## bismuth copper silver oxide Bi2CuAgO4 (P-6m2)
MACE-MPA-0 (machine-learned potential) results
bulk elastic modulus: 80 GPa

## MgCoRhSn intermetallic (F-43m)
r²SCAN results
bulk elastic modulus: 134 GPa